- CoNb₂Ni₃ (R3̄m): HSE03 volume of the unit cell (hexagonal axes, 18 atoms) 226.3 Å³
- Ca₃ClI₂P (P4/mmm): PET-OMAD-S (machine-learned potential) volume of the unit cell 211.4 Å³, number of atoms in the cell 7, volume per atom 30.20 Å³
- body-centered cubic silver: optB86b-vdW volume of the unit cell (2 atoms) 34.53 Å³, volume per atom 17.27 Å³
- AgLi₃S₂ (Ibam): r²SCAN volume of the unit cell (Z = 4) 413.8 Å³, volume per atom 17.24 Å³
- MoNbS₄ (Pm): rVV10 volume of the unit cell (Z = 1) 114.5 Å³
- Mg2Si (Fm-3m): vdW-DF2 volume of the unit cell (Z = 4) 263.2 Å³, volume per atom 21.93 Å³
- theta-alumina: PET-OMat-S (machine-learned potential) volume of the unit cell 193.0 Å³, number of atoms in the cell 20
- SnCSi (P3m1): GGA-PBEsol volume of the unit cell (6 atoms) 103.3 Å³
- Al₄As₃P (P3m1): GGA-PBE volume of the unit cell 182.7 Å³, number of formula units Z 1, volume per atom 22.84 Å³
- CoCuSn₂ (P3̄m1): r2SCAN+rVV10 volume of the unit cell 69.36 Å³, number of atoms in the cell 4
- Na₄NiPtSe₄ (Cm): MACE-MPA-0 (machine-learned potential) volume of the unit cell 447.0 Å³, number of atoms in the cell 20
- Cd₂O₆SbY (R3): LDA volume of the unit cell (hexagonal axes, Z = 3) 383.6 Å³, volume per atom 12.79 Å³
- GeSi₂ (I4̄m2): PET-OMAD-S (machine-learned potential) volume of the unit cell 249.5 Å³, number of atoms in the cell 12
- Cd₂MgS₂Te (I4̄m2): LDA volume of the unit cell (12 atoms) 308.6 Å³, volume per atom 25.72 Å³
- Li3H3N2 (Pm): N12 volume of the unit cell (Z = 1) 64.08 Å³
- CoScTe (F4̄3m): r2SCAN+rVV10 volume of the unit cell 215.8 Å³, number of atoms in the cell 12
- AlGa₂N₅Y₂ (R3̄m): r²SCAN volume of the unit cell (hexagonal axes, 30 atoms) 337.0 Å³
- Mo₄SSe₆Te (Cm): BEEF-vdW volume of the unit cell 539.6 Å³, number of formula units Z 2
- Mg₄OSe₃ (Pm3̄m): GGA-PBEsol volume of the unit cell (Z = 1) 143.7 Å³, volume per atom 17.96 Å³
- Ag₂CdS₄Zr (I4̄): r2SCAN+rVV10 volume of the unit cell 388.4 Å³, number of atoms in the cell 16, volume per atom 24.28 Å³
- CuLa₃Se₇Si (P6₃): PET-MAD-S 1.6 (machine-learned potential) volume of the unit cell (Z = 2) 615.9 Å³
- SrCaTi2O6 (I-42m): MACE-MPA-0 (machine-learned potential) volume of the unit cell 237.6 Å³, number of atoms in the cell 20, volume per atom 11.88 Å³
- Ga5AlN4Sb2 (Pmm2): LDA volume of the unit cell (12 atoms) 181.2 Å³
- niobium nitride (NbN) (P6̄2m): GGA-PBEsol volume of the unit cell (Z = 3) 67.38 Å³